When VPO5 in P4/nmm is calculated with DFT-LDA (remark: doubtful: it relaxed to a cell whose proportions differ from the given one's by over 8%), the conventional cell volume (14 atoms) is 152.6 Å³.
When In2Ga2SbBi3 in Pm is calculated with MACE-MPA-0 (machine-learned potential), the unit-cell volume (Z = 1) is 238.1 Å³.
We ran DFT (r2SCAN) on Ga4AlN2As3 in R3m and found that its conventional cell volume (hexagonal axes) is 531.6 Å³ and its number of atoms in the cell is 30.
When magnesium bromide (MgBr2) in P-3m1 is calculated with DFT (PBE), the unit-cell volume is 94.26 Å³ and the number of formula units Z is 1.
We ran SG4 on Cs2ScAlF4Cl4 in I4/mmm and found that its unit cell volume (Z = 2) is 531.7 Å³.
When zircon dysprosium vanadate is calculated with PBE+D3, the cell volume V is 320.2 Å³, the number of formula units Z is 4 and the volume per atom is 13.34 Å³.
When Nb3VO8 in Cmmm is calculated with PET-OMat-S (machine-learned potential), the unit-cell volume (Z = 2) is 290.0 Å³ and the volume per atom is 12.08 Å³.
We ran rVV10 on In4SeS5 in Cm and found that its unit cell volume (20 atoms) is 485.5 Å³.
When silver(I) dichromate (Ag2Cr2O7) in C2/m is calculated with DFT (r2SCAN), the cell volume is 315.7 Å³ and the number of formula units Z is 2.
We ran DFT (PBEsol) on Cs2NaLaBr4Cl2 in I4/mmm and found that its cell volume V is 719.9 Å³, its number of atoms in the cell is 20 and its volume per atom is 36.00 Å³.
We ran DFT (r2SCAN) on ZrMn6Ge6 in P6/mmm and found that its conventional cell volume is 183.8 Å³, its number of formula units Z is 1 and its volume per atom is 14.14 Å³.
When NiSi2 in I4/mmm is calculated with DFT (PBE), the volume of the unit cell (Z = 2) is 77.12 Å³.
We ran rev-vdW-DF2 on GeCrTe3 in R-3 and found that its conventional cell volume (hexagonal axes, Z = 6) is 835.1 Å³.
When CsY2CuTa4O14 in P21/c is calculated with hybrid DFT (HSE06), the unit cell volume (44 atoms) is 660.4 Å³.
When Mg2SiGeO6 in R3 is calculated with DFT (PBE), the conventional cell volume (hexagonal axes) is 286.5 Å³ and the number of formula units Z is 3.
We ran r2SCAN+U on LiNiFeO3 in Pm and found that its volume of the conventional unit cell (Z = 2) is 108.0 Å³.
We ran DFT (r2SCAN) on MnRh5 in P4/mmm and found that its volume of the conventional unit cell (Z = 1) is 82.02 Å³ and its volume per atom is 13.67 Å³.
We ran B3LYP on Cd4As2Br3 in Pa-3 and found that its cell volume is 2259 Å³ and its number of formula units Z is 8.
We ran DFT (PBEsol) on Cu3TaS3Te in R3m and found that its volume of the conventional unit cell (hexagonal axes) is 509.8 Å³ and its number of atoms in the cell is 24.
When ordered Sr0.5Ca0.5F2 in Imma is calculated with DFT-LDA, the conventional cell volume is 669.6 Å³ and the number of atoms in the cell is 48.
We ran r2SCANh on zinc(II) cyanide (Zn(CN)2) in P-43m and found that its cell volume V is 204.2 Å³ and its number of formula units Z is 2.
When MnTiO2F2 in I41md is calculated with r2SCAN+U, the volume of the conventional unit cell is 277.9 Å³, the number of atoms in the cell is 24 and the volume per atom is 11.58 Å³.
We ran DFT (PBE) on silicon carbide (SiC) in Cm and found that its conventional cell volume (12 atoms) is 127.4 Å³.
We ran hybrid DFT (HSE06) on VNbMoP3 in R3 and found that its cell volume V (hexagonal axes) is 256.4 Å³ and its number of atoms in the cell is 18.
When LaNiAs2 in P4/nmm is calculated with DFT (r2SCAN), the volume of the conventional unit cell (8 atoms) is 163.7 Å³.
When CeCo2Ge2 in I4/mmm is calculated with DFT (PBEsol), the volume of the conventional unit cell is 158.2 Å³ and the number of formula units Z is 2.
We ran MACE-MPA-0 (machine-learned potential) on caesium niobate (CsNbO3) in Amm2 and found that its cell volume V (Z = 2) is 201.8 Å³.
We ran DFT (PBE) on B20 ruthenium monosilicide and found that its unit cell volume (8 atoms) is 106.2 Å³ and its volume per atom is 13.27 Å³.
When Er2OS2 in P21/c is calculated with DFT (r2SCAN), the conventional cell volume (20 atoms) is 372.0 Å³.
When Ba3Zr3In2N2 in P-4m2 is calculated with PET-MAD-S 1.6 (machine-learned potential), the unit cell volume (Z = 1) is 250.3 Å³.
When SrCaNCl in P-3m1 is calculated with DFT-LDA, the unit-cell volume is 157.3 Å³, the number of formula units Z is 2 and the volume per atom is 19.67 Å³.
When Sn2Ge3Te5 in C2/m is calculated with MACE-MPA-0 (machine-learned potential), the cell volume is 584.2 Å³ and the number of formula units Z is 2.